First-principles data

With r2SCAN, we obtain for Na2GeO3 [No. 36] an electron DOS effective mass of 0.44 m₀, an effective conduction band density of states (300 K) of 7.2e+18 cm^-3, an energy difference between the first and second conduction bands of 3.70 eV, a m_h* of 4.3 m₀, a density of states effective mass of holes of 7.9 m₀ and a hole effective density of states (Nv) at 300 K of 5.6e+20 cm^-3.

With r2SCAN+rVV10, we obtain for BaYAgTeSe2 [No. 63] an electron DOS effective mass of 0.98 m₀, an effective conduction band density of states (300 K) of 2.4e+19 cm^-3, an energy difference between the first and second conduction bands of 0.22 eV, a m_h* of 0.53 m₀, a density of states effective mass of holes of 0.72 m₀ and a hole effective density of states (Nv) at 300 K of 1.5e+19 cm^-3.

With r2SCAN, we obtain for ordered Ca2Ge0.5Si0.5 [No. 166] an electron DOS effective mass of 0.96 m₀, an effective conduction band density of states (300 K) of 2.4e+19 cm^-3, an energy difference between the first and second conduction bands of 1.32 eV, a m_h* of 2.5 m₀, a density of states effective mass of holes of 19 m₀ and a hole effective density of states (Nv) at 300 K of 2.1e+21 cm^-3.

Calculations on Li2UPuBr8 [P2/m] with r2SCAN+U yield an electron DOS effective mass of 13 m₀, an effective conduction band density of states (300 K) of 1.2e+21 cm^-3, a spacing of the two lowest conduction bands in the spin channel of the CBM of 0.15 eV, a spin splitting between the conduction band edges of 1.72 eV, a m_h* of 44 m₀ and a density of states effective mass of holes of 12 m₀.

Calculations on BH3Se [No. 26] with r2SCAN+rVV10 yield an electron DOS effective mass of 1.4 m₀, an effective conduction band density of states (300 K) of 4.2e+19 cm^-3, an energy difference between the first and second conduction bands of 0.00 eV, a m_h* of 1.9 m₀, a density of states effective mass of holes of 7.6 m₀ and a hole effective density of states (Nv) at 300 K of 5.3e+20 cm^-3.

Calculations on Mg2Nb2O7 [P-1] with r2SCAN yield an electron DOS effective mass of 6.9 m₀, an effective conduction band density of states (300 K) of 4.6e+20 cm^-3, an energy difference between the first and second conduction bands of 0.05 eV, a m_h* of 4.2 m₀, a density of states effective mass of holes of 4.5 m₀ and a hole effective density of states (Nv) at 300 K of 2.4e+20 cm^-3.

With r2SCAN, we obtain for ordered Li3As0.5P0.5 [No. 187] an electron DOS effective mass of 0.50 m₀, an effective conduction band density of states (300 K) of 8.8e+18 cm^-3, an energy difference between the first and second conduction bands of 4.13 eV, a m_h* of 0.93 m₀, a density of states effective mass of holes of 1.8 m₀ and a hole effective density of states (Nv) at 300 K of 6.2e+19 cm^-3.

Calculations on Ti3SnO7 [No. 11] with r2SCAN yield an electron DOS effective mass of 5.8 m₀, an effective conduction band density of states (300 K) of 3.5e+20 cm^-3, an energy difference between the first and second conduction bands of 0.02 eV, a m_h* of 3.0 m₀, a density of states effective mass of holes of 6.6 m₀ and a hole effective density of states (Nv) at 300 K of 4.2e+20 cm^-3.